When LuYF6 (P21/m, monoclinic) is calculated with DFT-r2SCAN, the unit-cell volume (16 atoms) is 187.5 Å³.
When L12 Pt3In (Pm-3m) is calculated with WC, the unit-cell volume (Z = 1) is 64.43 Å³.
We ran DFT-PBEsol on MgCr2O4 (Fd-3m) (remark: not the ground state) and found that its unit-cell volume (56 atoms) is 577.9 Å³.
When LiNbO3-type MnTiO3 is calculated with rigid-ion Morse (force field), the unit-cell volume (hexagonal axes) is 322.6 Å³ and the number of formula units Z is 6.
When Ag3PS4 (I-42m, tetragonal) is calculated with SevenNet-0 (machine-learned potential), the unit-cell volume (Z = 2) is 356.4 Å³.
When TaS2Cl2 (P-1, triclinic) is calculated with DFT-r2SCAN, the unit-cell volume is 232.8 Å³ and the number of atoms in the cell is 10.
When Ta6Cd3Ag (Amm2) is calculated with optPBE-vdW, the unit-cell volume (20 atoms) is 386.3 Å³ and the volume per atom is 19.32 Å³.
When Li5Cu(PO4)2 (Pm, monoclinic) is calculated with DFT-r2SCAN, the unit-cell volume is 157.6 Å³ and the number of formula units Z is 1.
We ran DFT-PBEsol on W4VRu (P4/mmm, tetragonal) and found that its unit-cell volume (6 atoms) is 89.46 Å³ and its volume per atom is 14.91 Å³.
When Zn2GeO4 (Cmc21, orthorhombic) is calculated with DFT-PBEsol, the unit-cell volume (28 atoms) is 270.1 Å³.
We ran DFT-r2SCAN on SrV2O6 (C2/m, monoclinic) and found that its unit-cell volume (Z = 2) is 235.5 Å³.
When RbRh2As2 (I4/mmm, tetragonal) is calculated with DFT-r2SCAN, the unit-cell volume (Z = 2) is 226.2 Å³.
When Y2VTe5 (P-1, triclinic) is calculated with r2SCAN+rVV10, the unit-cell volume (Z = 4) is 962.6 Å³ and the volume per atom is 30.08 Å³.
We ran DFT-r2SCAN on TiRu3B2 (Pmmn, orthorhombic) and found that its unit-cell volume (36 atoms) is 403.9 Å³ and its volume per atom is 11.22 Å³.
When Cs2KAs (F-43m, cubic) is calculated with DFT-r2SCAN, the unit-cell volume is 634.7 Å³ and the number of formula units Z is 4.
When MoPt3S8 (C2/m) is calculated with rev-vdW-DF2, the unit-cell volume is 443.1 Å³ and the number of formula units Z is 2.
We ran PET-OMat-S (machine-learned potential) on In2Ga2PNAs2 (Pm, monoclinic) and found that its unit-cell volume (Z = 1) is 177.5 Å³.
We ran DFT-r2SCAN on NbGa2Al (I4/mmm, tetragonal) and found that its unit-cell volume (Z = 2) is 124.3 Å³.
When Zn2STe (C2, monoclinic) is calculated with MS1, the unit-cell volume is 192.0 Å³ and the number of formula units Z is 2.
When LaRhGeSi (P21/m, monoclinic) is calculated with DFT-r2SCAN, the unit-cell volume (8 atoms) is 158.4 Å³ and the volume per atom is 19.80 Å³.
We ran MACE-MPA-0 (machine-learned potential) on Nb2Ru (P-3m1) and found that its unit-cell volume is 99.55 Å³ and its number of formula units Z is 2.
When In2NBi (P3m1, trigonal) is calculated with DFT-PBEsol (remark: doubtful: it relaxed to a cell whose proportions differ from the given one's by over 8%), the unit-cell volume (8 atoms) is 182.5 Å³ and the volume per atom is 22.81 Å³.
When La2AuZn2Si (P-6m2, hexagonal) is calculated with DFT-r2SCAN, the unit-cell volume is 140.8 Å³ and the number of atoms in the cell is 6.
When EuBeSi (P63/mmc, hexagonal) is calculated with DFT-r2SCAN, the unit-cell volume (6 atoms) is 117.9 Å³.
We ran DFT-PBE on ordered Sn0.75Si0.25C (P-43m, cubic) and found that its unit-cell volume (8 atoms) is 117.8 Å³.
We ran DFT-r2SCAN on Lu2Ti2O5Se2 (I4/mmm, tetragonal) and found that its unit-cell volume is 339.9 Å³ and its number of formula units Z is 2.
We ran SevenNet-0 (machine-learned potential) on LaLu2SbO6 (R32, rhombohedral) and found that its unit-cell volume (hexagonal axes, Z = 3) is 439.7 Å³.
When Sc2LuAlO6 (R3, rhombohedral) is calculated with DFT-r2SCAN, the unit-cell volume (hexagonal axes) is 335.4 Å³ and the number of atoms in the cell is 30.
When InGa3O6 (Cm, monoclinic) is calculated with DFT-PBEsol, the unit-cell volume is 233.0 Å³ and the number of formula units Z is 2.
We ran DFT-PBE on Al3BN4 (Cm, monoclinic) and found that its unit-cell volume is 151.4 Å³ and its number of formula units Z is 2.
When NbAs2 (Pa-3, cubic) is calculated with MACE-MPA-0 (machine-learned potential), the unit-cell volume (Z = 4) is 261.6 Å³.
When MnAlGe (Imm2, orthorhombic) is calculated with DFT-r2SCAN, the unit-cell volume is 85.26 Å³, the number of atoms in the cell is 6 and the volume per atom is 14.21 Å³.